Calculated properties

- ScCrB4 (space group Pbam): r2SCAN elastic constant (C44) 208 GPa, elastic constant (C55) 202 GPa, elastic constant (C66) 257 GPa
- NdMoBO6 (space group P21/c): r2SCAN elastic constant (C46) -0.9 GPa